Computed values

An O-site vacancy (v_O) in monoclinic K3VO3S (P21/m, monoclinic) (4f position, fractional coordinates 0.05, 0.52, 0.24) was studied in r2SCAN with HSE06 band edges, where its zero-phonon line energy E_ZPL for capture of a hole by the defect with charge 0 equals 2.31 eV, its relaxation energy for hole capture in charge state 0 equals 0.62 eV, its mean phonon energy E_ph for capture of a hole by the 0 charge state equals 40 meV, its lower bound to the Huang-Rhys S factor for hole capture at a centre in charge state 0 equals 15.6, its classical activation energy for non-radiative capture of a hole by the defect with charge 0 equals 1.15 eV and its emission maximum assuming radiative hole capture by a center of charge 0 equals 1.69 eV.
Within r2SCAN+rVV10 with HSE06 band edges, interstitial H in V2O5 (C2/m) is found to have a zero-phonon line energy E_ZPL for capture of a hole by the defect with charge 0 of 2.35 eV, a relaxation energy for hole capture in charge state 0 of 0.32 eV, an emission maximum assuming radiative hole capture by a center of charge 0 of 2.02 eV and a luminescence band width at 300 K for capture of a hole by the defect with charge 0 of 0.31 eV.